Calculated properties

According to DFT-HSE06, PdPt3 (space group I4/mmm, tetragonal) has a lowest optical phonon frequency at Γ (imaginary shown as negative) of 63.50 cm⁻¹.
At the SCAN level, CsRbInBr5 (space group Pmmm) shows a CBM effective mass of 0.53 m_e.
According to DFT-r2SCAN, the T′-La2CuO4 (103) surface (space group I4/mmm, tetragonal) (terminated by a half layer of O over O and La) has a surface energy of 0.89 J/m2.
At the DFT-r2SCAN level, YFe2GeP (space group I4mm, tetragonal) (remark: metallic, and in good metals electrons carry most of the heat) shows a ratio of bulk modulus to shear modulus of 1.99, a P-wave velocity V_P of 5.63 km s⁻¹, a sound velocity v_T (shear mode) of 3.09 km s⁻¹, a mean sound speed of 3.44 km s⁻¹, a Debye characteristic temperature of 410 K and a minimal lattice thermal conductivity (k_min) of 1.1 W/(m·K).